Simulation summary

## interface of Ba0.5Sr0.5Hf0.25Ti0.75O3 with KNbO3, (001) orientation, at the in-plane lattice constant of SrTiO3
a dielectric-dependent hybrid + SOC results
remark: this method failed a lab check: barrier for electrons
band offset CBM(KNbO3) − CBM(Ba0.5Sr0.5Hf0.25Ti0.75O3): -0.768 eV

## interface of Cd0.4375Zn0.5625Se with MgSe, (001) orientation, at the in-plane lattice constant of CdS0.75Se0.25
HSE06 + SOC results
band offset CBM(MgSe) − CBM(Zn0.5625Cd0.4375Se): 0.901 eV
band offset VBM(Zn0.5625Cd0.4375Se) − VBM(MgSe): 0.893 eV
calculated band gap of Cd0.4375Zn0.5625Se: 1.737 eV
calculated band gap of MgSe: 3.532 eV

## interface of AlP0.0625As0.9375 with Ga0.4375Al0.5625As, (001) orientation, at the in-plane lattice constant of GaAs
HSE06 + SOC results
band offset CBM(Al0.5625Ga0.4375As) − CBM(AlAs0.9375P0.0625): 0.257 eV
band offset VBM(AlAs0.9375P0.0625) − VBM(Al0.5625Ga0.4375As): -0.288 eV
calculated band gap of AlP0.0625As0.9375: 1.987 eV
calculated band gap of Ga0.4375Al0.5625As: 1.956 eV

## interface of In0.25Al0.75As0.3125Sb0.6875 with Ga0.125Al0.875Sb, (001) orientation, at the in-plane lattice constant of InAs
HSE06 + SOC results
band offset CBM(Al0.875Ga0.125Sb) − CBM(In0.25Al0.75As0.3125Sb0.6875): 0.029 eV
band offset VBM(In0.25Al0.75As0.3125Sb0.6875) − VBM(Al0.875Ga0.125Sb): -0.106 eV
calculated band gap of In0.25Al0.75As0.3125Sb0.6875: 1.435 eV
calculated band gap of Ga0.125Al0.875Sb: 1.358 eV

## In0.625Ga0.375Sb/InSb on In0.625Ga0.375Sb(001)
HSE06 + SOC results
band offset CBM(InSb) − CBM(In0.625Ga0.375Sb): 0.0769 eV
band offset VBM(In0.625Ga0.375Sb) − VBM(InSb): -0.0905 eV
calculated band gap of In0.625Ga0.375Sb: 0.127 eV
calculated band gap of InSb: 0.113 eV

## interface of In0.3125Al0.5625Ga0.125Sb with In0.4375Al0.5625As0.25Sb0.75, (001) orientation, at the in-plane lattice constant of Al0.8125Ga0.1875Sb
HSE06 + SOC results
band offset CBM(In0.4375Al0.5625As0.25Sb0.75) − CBM(In0.3125Al0.5625Ga0.125Sb): -0.273 eV
band offset VBM(In0.3125Al0.5625Ga0.125Sb) − VBM(In0.4375Al0.5625As0.25Sb0.75): 0.153 eV
calculated band gap of In0.3125Al0.5625Ga0.125Sb: 1.186 eV
calculated band gap of In0.4375Al0.5625As0.25Sb0.75: 1.066 eV

## interface of Ga0.5625In0.4375Sb with Ga0.8125Al0.1875Sb, (001) orientation, at the in-plane lattice constant of In0.25Al0.75Sb
HSE06 + SOC results
band offset CBM(Al0.1875Ga0.8125Sb) − CBM(In0.4375Ga0.5625Sb): 0.197 eV
band offset VBM(In0.4375Ga0.5625Sb) − VBM(Al0.1875Ga0.8125Sb): 0.0343 eV
calculated band gap of Ga0.5625In0.4375Sb: 0.256 eV
calculated band gap of Ga0.8125Al0.1875Sb: 0.488 eV

## interface of CdSe with Zn0.625Cd0.375Se0.5625Te0.4375, (001) orientation, at the in-plane lattice constant of GaSb
HSE06 + SOC results
band offset CBM(Zn0.625Cd0.375Se0.5625Te0.4375) − CBM(CdSe): 0.557 eV
band offset VBM(CdSe) − VBM(Zn0.625Cd0.375Se0.5625Te0.4375): -0.465 eV
calculated band gap of CdSe: 1.388 eV
calculated band gap of Zn0.625Cd0.375Se0.5625Te0.4375: 1.480 eV